Simulation summary

[r2SCAN] monoclinic CaCuMnSe₃ (space group P2₁/m, No. 11): E_above_hull = 85 meV/atom, cohesive energy = 3.87 eV/atom, N(EF) = 0.50 per eV per atom, γ_bare = 7.08 mJ/(mol K²), crystal density = 5.15 g/cm3
[r2SCAN] hexagonal SrAu₃Ga (space group P6₃/mmc, No. 194): E_above_hull = 33 meV/atom, cohesive energy = 3.56 eV/atom, N(EF) = 0.31 per eV per atom, γ_bare = 3.70 mJ/(mol K²), crystal density = 11.29 g/cm3, spin-orbit-corrected formation energy per atom = -0.573 eV/atom